DFT results

HSE06 with spin–orbit coupling predicts that Ga$_{0.0625}$In$_{0.9375}$As/Ga$_{0.875}$In$_{0.125}$Sb grown on Al$_{0.9375}$Ga$_{0.0625}$Sb(110) has a conduction band step from Ga0.0625In0.9375As to Ga0.875In0.125Sb of 0.863 eV, a valence band step from Ga0.875In0.125Sb to Ga0.0625In0.9375As of -0.546 eV, a calculated band gap of Ga0.0625In0.9375As of 0.099 eV and a calculated band gap of Ga0.875In0.125Sb of 0.416 eV.

r2SCAN+rVV10 gives Rb3LaPu2Se6 (C2/m) a magnetic moment on the plutonium atom of 4.84 μ_B.

r2SCAN predicts that HfTi$_2$NiPd$_3$As$_4$ (Pm) has a resistivity–mean free path product along the worst axis of 313 ×10⁻¹⁶ Ω m².

r2SCAN+rVV10 predicts that InSiS$_3$ (C2/m) (temperature: 600 K) has a third-order anharmonic force in classically sampled thermal configurations as a percent of the harmonic force of 23, a 4ph percentage of the scattering rate of heat-carrying modes of 28 and a coherence contribution to lattice thermal conductivity in percent of 15.

r2SCAN gives ScMg$_4$Ga$_5$ (P4/mmm) a λ at the reflectance dip of 460 nm and a reflectivity at the dip of 64 %.

r2SCAN+rVV10 predicts that a neutral P antisite on the In site (site 2 of 3) in ordered In$_{0.5}$Al$_{0.5}$P$_{0.5}$Sb$_{0.5}$ (Pmm2) (24-site supercell) has a net spin magnetic moment per cell of 0.000 μ_B and a maximum atom-resolved spin moment of 0.000 μ_B.

r2SCAN shifted to the HSE06 gap gives SmDy$_2$YN$_4$ (P2/m) (remark: 4f levels left out) a calculated offset of the absorption onset above the band gap of 0.22 eV, a direct absorption onset at α = 10 μm⁻¹ of 1.27 eV, an α$_{dir}$(589 nm) of 21 per μm and a maximum theoretical PV efficiency for a 0.5-micrometer-thick absorber (direct absorption only) of 23.9 %.

r2SCAN gives Zr$_2$ZnGa$_3$ (R$\bar{3}$m) a Fermi-level density of states of 0.46 per eV per atom.